{"compound": "C₁₆H₆O₈Zn₂", "space_group": "C2/c", "system": "(101̄) slab, outermost layer O, subsurface CO and H", "method": "r2SCAN+rVV10", "surface formation energy [J/m^2]": 0.34}
{"compound": "ZrRuSb", "space_group": "F-43m", "system": "(331) surface", "method": "DFT (r2SCAN)", "surface formation energy [J/m^2]": 1.49}
{"compound": "Co₃CrAs₄", "space_group": "Pm", "system": "(011) slab", "method": "DFT (r2SCAN)", "surface formation energy [J/m^2]": 1.05}
{"compound": "GaCo₂Y₆", "space_group": "Immm", "system": "(101) slab, outermost layer half a layer of Ga, subsurface YCo", "method": "DFT (r2SCAN)", "surface formation energy [J/m^2]": 1.18}
{"compound": "CoNbHfSi₂", "space_group": "C2/m", "system": "(201̄) slab, outermost layer Hf, subsurface NbSi", "method": "DFT (r2SCAN)", "surface formation energy [J/m^2]": 2.13}
{"compound": "ZnAuSrSi₂", "space_group": "I4̄m2", "system": "(100) slab, 6.4 Å thick film", "method": "r2SCAN+SOC", "remark": "doubtful: it includes the strain energy of another functional's geometry", "surface formation energy [J/m^2]": 1.01}
{"compound": "VNi", "space_group": "P4/mmm", "system": "(101) surface, no spin", "method": "DFT (r2SCAN)", "surface formation energy [J/m^2]": 2.79}
{"compound": "TiS₃", "space_group": "P2₁/m", "system": "(100) slab, outermost layer S, subsurface S and Ti", "method": "r2SCAN+rVV10", "surface formation energy [J/m^2]": 0.35}
{"compound": "ZnNa₂S₂", "space_group": "Ibam", "system": "(010) slab", "method": "DFT (r2SCAN)", "surface formation energy [J/m^2]": 0.33}
{"compound": "Ti3C2N", "space_group": "P-3m1", "system": "(01-12) surface", "method": "DFT (r2SCAN)", "surface formation energy [J/m^2]": 1.63}
{"compound": "Zn₄CdS₃Te₂", "space_group": "Imm2", "system": "(010) slab, 4.1 Å thick film", "method": "DFT-PBEsol", "surface formation energy [J/m^2]": 0.31}
{"compound": "BiFeBa₂O₆", "space_group": "Fm3̄m", "system": "(110) slab, 11.7 Å thick film", "method": "DFT-PBEsol", "remark": "not the ground state", "surface formation energy [J/m^2]": 0.75}
{"compound": "ScPdAg", "space_group": "I4mm", "system": "(110) surface, 9.7 Å film", "method": "hybrid DFT (HSE06)", "remark": "doubtful: it includes the strain energy of another functional's geometry", "surface formation energy [J/m^2]": 1.13}
{"compound": "K3SbO", "space_group": "Cm", "system": "(20-1) surface", "method": "r2SCAN+rVV10", "surface formation energy [J/m^2]": 0.31}
{"compound": "Al₂Pd₁₃", "space_group": "P1̄", "system": "(2̄11) slab", "method": "DFT (r2SCAN)", "surface formation energy [J/m^2]": 1.53}
{"compound": "Cu4S3", "space_group": "P21212", "system": "(011) surface", "method": "DFT (r2SCAN)", "surface formation energy [J/m^2]": 0.48}